{"formula": "Hf5Co4Cu", "sg": "P4/mmm", "xc": "r2SCAN with spin–orbit coupling", "magnetic hardness parameter κ": 2.17, "theoretical (BH)_max [kJ/m³]": 13, "net spin magnetization [T]": 0.25}
{"formula": "ScNi4", "sg": "C2/m", "xc": "r2SCAN with spin–orbit coupling", "magnetic hardness parameter κ": 1.92, "theoretical (BH)_max [kJ/m³]": 8, "net spin magnetization [T]": 0.20}